{"formula": "alpha-Al2O3", "sg": "R-3c", "case": "Hf on Al's site next to Zr on Al's site", "xc": "PBE0", "remark": "some electrons of Hf_Al–Zr_Al(-3) may be the host's own", "transition level ε(2−/3−) measured from the VBM [eV]": 8.39}
{"formula": "Hg2As3Br", "sg": "C2/c", "case": "S on Br's site", "xc": "HSE06", "transition level ε(1+/1−) measured from the VBM [eV]": 0.79, "transition level ε(1+/1−) measured down from the CBM [eV]": 0.67}
{"formula": "La2Si2O7 glass", "case": "sulfur incorporated on the oxygen site, ⟨…⟩ over sites", "xc": "r²SCAN", "remark": "the same calculation in HSE06 failed its lab check; a learned potential made the glass", "transition level ε(2+/1+) measured from the VBM [eV]": 1.54, "transition level ε(1+/0) measured from the VBM [eV]": 0.60, "acceptor ionization energy (0/1−) [eV]": 4.67, "transition level ε(2+/0) measured from the VBM [eV]": 1.07}
{"formula": "B4O7Pb", "sg": "Pmn2_1", "case": "lead-site vacancy", "xc": "r2SCAN with HSE06 band edges", "transition level ε(1−/2−) measured from the VBM [eV]": 1.24, "transition level ε(1−/2−) measured down from the CBM [eV]": 4.39}
{"formula": "SrY2O4", "sg": "Cmcm", "case": "Mn on Y's site", "xc": "r2SCAN with HSE06 band edges", "remark": "further charges may be stable", "acceptor ionization energy (0/1−) [eV]": 2.97, "transition level ε(0/1−) measured down from the CBM [eV]": 1.73}
{"formula": "AsS2Sb2", "sg": "C2/m", "case": "bromine incorporated on the sulfur sublattice, Wyckoff site 4i, x = 0.2, y = 0, z = 0.74", "xc": "HSE06", "remark": "further charges may be stable", "transition level ε(1+/0) measured from the VBM [eV]": 0.64, "donor ionization energy (1+/0) [eV]": 0.00}
{"formula": "Cu4S16Zr7", "sg": "R3m", "case": "interstitial copper", "xc": "HSE06", "transition level ε(1+/0) measured from the VBM [eV]": 1.09, "donor ionization energy (1+/0) [eV]": 0.00}
{"formula": "Ba(AsF6)F", "sg": "P-1", "case": "interstitial H", "xc": "r2SCAN with HSE06 band edges", "transition level ε(1+/1−) measured from the VBM [eV]": 4.36, "transition level ε(1+/1−) measured down from the CBM [eV]": 2.03}
{"formula": "γ-O7Si2Y2", "case": "magnesium incorporated on the yttrium sublattice", "xc": "DD-RSH-CAM", "remark": "further charges may be stable", "acceptor ionization energy (0/1−) [eV]": 2.49, "transition level ε(0/1−) measured down from the CBM [eV]": 6.25}
{"formula": "Ba5SrO6", "sg": "C2/m", "case": "Tm on Sr's site", "xc": "HSE06", "remark": "4f levels left out", "transition level ε(1+/0) measured from the VBM [eV]": 3.48, "donor ionization energy (1+/0) [eV]": 0.00}
{"formula": "hexagonal La2O3", "sg": "P-3m1", "case": "carbon incorporated on the lanthanum sublattice", "xc": "PBE0", "remark": "C_La can rearrange into a lower defect; the host may rearrange around C_La(+3)", "transition level ε(4+/3+) measured from the VBM [eV]": 0.75}
{"formula": "double perovskite La2O6PtZn", "case": "zirconium incorporated on the lanthanum sublattice", "xc": "HSE06", "transition level ε(1+/0) measured from the VBM [eV]": 2.47, "donor ionization energy (1+/0) [eV]": 0.88, "acceptor ionization energy (0/1−) [eV]": 2.47, "transition level ε(0/1−) measured down from the CBM [eV]": 0.87}
{"formula": "Ag2BeGeS4", "sg": "I-4", "case": "interstitial H", "xc": "r2SCAN with HSE06 band edges", "transition level ε(1+/1−) measured from the VBM [eV]": 1.77, "transition level ε(1+/1−) measured down from the CBM [eV]": 0.89}
{"formula": "AgK5O2S", "sg": "P4/mmm", "case": "silver-site vacancy", "xc": "r2SCAN+rVV10 with HSE06 band edges", "transition level ε(1+/0) measured from the VBM [eV]": 0.86, "donor ionization energy (1+/0) [eV]": 2.07, "acceptor ionization energy (0/1−) [eV]": 1.59, "transition level ε(0/1−) measured down from the CBM [eV]": 1.35}
{"formula": "HfO4Zr", "sg": "Pc", "case": "strontium incorporated on the hafnium sublattice adjacent to yttrium incorporated on the zirconium sublattice, chemically ordered alloy", "xc": "PBE0", "transition level ε(1−/3−) measured from the VBM [eV]": 1.75}
{"formula": "GaSb-I", "case": "tellurium incorporated on the antimony sublattice", "xc": "HSE06", "remark": "further charges may be stable", "transition level ε(1+/0) measured from the VBM [eV]": 0.87, "donor ionization energy (1+/0) [eV]": 0.00}
{"formula": "KScO2", "sg": "R-3m", "case": "Zr on Sc's site", "xc": "r2SCAN with HSE06 band edges", "remark": "further charges may be stable", "transition level ε(1+/0) measured from the VBM [eV]": 4.69, "donor ionization energy (1+/0) [eV]": 0.67}
{"formula": "O8ScSe2V", "sg": "P2_1/c", "case": "silicon incorporated on the vanadium sublattice", "xc": "HSE06", "acceptor ionization energy (0/1−) [eV]": 2.09, "transition level ε(0/1−) measured down from the CBM [eV]": 1.87}
{"formula": "half-Heusler DyPtSb", "case": "carbon incorporated on the antimony sublattice", "xc": "r2SCAN with HSE06 band edges", "remark": "4f levels left out", "acceptor ionization energy (0/1−) [eV]": 0.01, "transition level ε(0/1−) measured down from the CBM [eV]": 0.76}
{"formula": "BaLa2In2O7", "sg": "P42/mnm", "case": "N on O's site, site 8h at 0 0.5 0.11", "xc": "r2SCAN with HSE06 band edges", "remark": "further charges may be stable", "acceptor ionization energy (0/1−) [eV]": 1.61, "transition level ε(0/1−) measured down from the CBM [eV]": 2.47}
{"formula": "GaAl3Sb4", "sg": "P-43m", "case": "Al vacancy", "xc": "r2SCAN+rVV10 with HSE06 band edges", "transition level ε(1+/0) measured from the VBM [eV]": 0.20, "donor ionization energy (1+/0) [eV]": 0.92, "acceptor ionization energy (0/1−) [eV]": 0.28, "transition level ε(0/1−) measured down from the CBM [eV]": 0.84, "transition level ε(1−/2−) measured from the VBM [eV]": 0.57, "transition level ε(1−/2−) measured down from the CBM [eV]": 0.56}
{"formula": "CdTe4Zn3", "sg": "P-43m", "case": "lithium incorporated on the cadmium sublattice", "xc": "DD-RSH-CAM", "acceptor ionization energy (0/1−) [eV]": 0.08, "transition level ε(0/1−) measured down from the CBM [eV]": 2.42}
{"formula": "BrOPr", "sg": "P4/nmm", "case": "praseodymium-site vacancy", "xc": "r2SCAN+rVV10 with HSE06 band edges", "remark": "4f levels left out", "transition level ε(2−/3−) measured from the VBM [eV]": 1.84, "transition level ε(2−/3−) measured down from the CBM [eV]": 3.69}
{"formula": "O6RhSr2Ta", "sg": "I4/m", "case": "oxygen-site vacancy, Wyck. 8h, x/a = 0.22, y/b = 0.29, z/c = 0", "xc": "HSE06", "remark": "further charges may be stable", "transition level ε(2+/1+) measured from the VBM [eV]": 0.56, "transition level ε(2+/1+) measured down from the CBM [eV]": 2.46, "transition level ε(1+/0) measured from the VBM [eV]": 1.48, "donor ionization energy (1+/0) [eV]": 1.54}